DFT results

compound  symmetry  case  method  dissolution energy of palladium [eV]  ΔH_sol(Pd) at saturation [eV]  volume change per Pd solute atom [Å3]
ScHf4N4  I4/m, No. 87  dilute solid solution of palladium  r²SCAN  0.99  2.15  3.6